Sr3Ga3Ge2NbO14 (P321, No. 150), holes by r2SCAN + spin-orbit coupling (remark: The holes are so heavy that they may hop rather than move in bands, which the calculation assumes) → Seebeck coefficient α for a doping density of 1e+18/cm³ at 300 K 753 μV K⁻¹, Seebeck coefficient α for a doping density of 1e+19/cm³ at 300 K 555 μV K⁻¹, Seebeck coefficient α for a doping density of 1e+20/cm³ at 300 K 358 μV K⁻¹, Seebeck coefficient α for a doping density of 1e+21/cm³ at 300 K 166 μV K⁻¹
TlAgSbBr6 (P-31c) by r2SCAN+rVV10 → bare plasma frequency ω_pl 1.44 eV, Fermi-surface rms average of v_F 2.27 ×10⁵ m/s, interconnect figure of merit ρλ 57.4 ×10⁻¹⁶ Ω m², smallest intraband plasma frequency 1.25 eV, highest plasma frequency ω_p in any direction 1.77 eV, product of bulk resistivity and mean free path (ρ_0λ) along the optimal axis 40.3 ×10⁻¹⁶ Ω m²
BeCdSi2P4 (I-4) by r2SCAN → elastic tensor component C16 1.1 GPa
Cs2CuMnSe4 (Fddd, No. 70) by r2SCAN+rVV10 → spin polarization of the current 100 %
MgNiGe2 (P4/nmm, No. 129) by r2SCAN → theoretical bandgap 0.00 eV
ZrTi5Rh6 (Cmmm, No. 65) by r2SCAN → bare plasma frequency ω_pl 4.16 eV, Fermi-surface rms average of v_F 3.50 ×10⁵ m/s, interconnect figure of merit ρλ 11.9 ×10⁻¹⁶ Ω m², smallest intraband plasma frequency 3.73 eV, highest plasma frequency ω_p in any direction 4.69 eV, product of bulk resistivity and mean free path (ρ_0λ) along the optimal axis 8.24 ×10⁻¹⁶ Ω m²
NaBaFeH6 (F-43m, No. 216) by r2SCAN → ⟨q_Bader⟩(Na) 0.87 e, ⟨q_Bader⟩(Ba) 1.46 e, ⟨q_Bader⟩(Fe) 0.65 e, ⟨q_Bader⟩(H) -0.50 e
K3HF2 (Immm, No. 71) by r2SCAN → b-axis hole mass m_h,b 1.4 mₑ, a-axis hole effective mass 2.4 mₑ
(010)-oriented Ag2ZnSiO4 surface (Pc, No. 7) by r2SCAN → surface energy 0.64 J/m2
SbAsTe3 (C2/m, No. 12), sulfur incorporated on the antimony sublattice (S_Sb), on 1 of 6 sublattice sites by rVV10 → energy of substitution 1.12 eV
Sr4Zn (I4/mmm, No. 139) by LDA → density of electronic states g(E) within roughly 0.2 eV on either side of the Fermi level 0.948 states/eV per atom
C8H14Cl2N2O2Pd (P-1) by r2SCAN+rVV10 → convex hull distance ΔE_hull 217 meV per atom, cohesive energy E_c 4.34 eV/atom, ρ 2.03 g/cm3
pyrite-type platinum diphosphide (Pa-3, No. 205), germanium incorporated on the phosphorus sublattice (Ge_P), optimal growth conditions for forming the defect by r2SCAN with HSE06 band edges → formation energy with the Fermi level at midgap 0.14 eV
Pt4SeS3 (P-4m2, No. 115) by HSE06 + spin-orbit coupling → carrier concentration n = p in the undoped material at 900 K 2.3e+16 per cm³
(11-20)-oriented ZrTiAs2 surface (P-3m1, No. 164), 7.4 Å slab by HSE06 → density of electronic states g(E) within roughly 0.2 eV on either side of the Fermi level 0.523 states/eV per atom
Ge8Te7S (R3m, No. 160) by r2SCAN+rVV10 → formation energy from the elements -0.05 eV/atom
MAX-phase Ta2GaC, lead incorporated on the tantalum sublattice (Pb_Ta), on 1 of 16 sublattice sites by r2SCAN → lattice constant a 3.125 Å, lattice parameter c 13.77 Å, average nearest-neighbor distance at the 3-coordinate dopant site 2.665 Å, ΔV/V (per-atom volumes) 2.806 %
Mg6GeN2Se (Fm-3m, No. 225) by r2SCAN → formation energy from the elements -0.82 eV/atom
Cs2BaOs3O12 (R-3m) by r2SCAN → imaginary part of the interband dielectric function at 0.5 eV 3.3, imaginary part of the interband dielectric function at 0.75 eV 1.8, imaginary part of the interband dielectric function at 1 eV 7.0, imaginary part of the interband dielectric function at 1.25 eV 2.2, imaginary part of the interband dielectric function at 1.5 eV 1.4, imaginary part of the interband dielectric function at 2 eV 0.16
Y6Ge2SiSe3 (C2/m, No. 12) by r2SCAN+rVV10 → elastic tensor component C44 69.3 GPa, elastic tensor component C55 42.3 GPa, elastic tensor component C66 37.6 GPa, elastic tensor component C15 12.9 GPa, elastic tensor component C25 -5.9 GPa, elastic tensor component C35 -8.9 GPa
Ni4Zn3Ga (Pmma), neutral Ga vacancy, 32-atom cell, from the pure elements by PBEsol → formation energy E_f 2.68 eV
CrSnAsO6 (P42nm, No. 102) by r2SCAN+U → Cr RMS displacement per axis at 298 K 0.052 Å, Sn RMS displacement per axis at 298 K 0.051 Å, As RMS displacement per axis at 298 K 0.049 Å, O RMS displacement per axis at 298 K 0.068 Å
Cs2TeS2 (Cmc21, No. 36) by PBEsol (remark: doubtful) → static relative permittivity 10.4
K2CdNpS4 (P2/m, No. 10) by HSE06 → theoretical smallest direct band-gap energy E_g,dir 2.43 eV
CsHTe (Amm2, No. 38) by r2SCAN+rVV10 → Te 5p PDOS per atom integrated over occupied states 4.8, normalized first moment of the occupied Te 5p projected density of states about the VBM -1.43 eV
C6H10CuN8O6 (P-1, No. 2) by r2SCAN+rVV10 → electron DOS effective mass 9.3 mₑ, electron effective density of states (Nc) at 300 K 7.1e+20 per cm³, CB1–CB2 separation within the CBM spin channel 1.78 eV, energy of the opposite-spin conduction band minimum above the CBM 1.86 eV, effective mass (holes) 25 mₑ, m_dh* 11 mₑ
rubidium hexafluoroiridate(V) (P-1, No. 2) by r2SCAN → shortest Ir–F bond length 1.88 Å, shortest Rb–F bond length 2.93 Å
CsKS (P4/nmm, No. 129) by r2SCAN+rVV10 → incompressibility 20 GPa
ZrIrPt2 (P4/mmm, No. 123) by r2SCAN → (ρλ)_max (worst transport axis) 13.1 ×10⁻¹⁶ Ω m²
ZrTaGa (Imma, No. 74) by PBEsol → frequency of the lowest Γ-point optical mode (negative values denote imaginary frequencies) 84.52 cm^-1, electron-phonon coupling parameter 0.545, electron mean free path (EMFP) at 300 K 3.111 nm
CoSbO3 (P-3, No. 147) by r2SCAN+U+rVV10 → ρ 5.86 g/cm3, energy above the lowest-energy combination of other phases 46 meV per atom
Na3Mg2TcO6 (C2/m, No. 12) by r2SCAN shifted to the HSE06 gap → index of refraction at 589 nm along a principal axis tilted 28° from a 2.40, refractive index at 589 nm for light polarized at 31° to b 1.04, n(589 nm) at 24° from c 1.45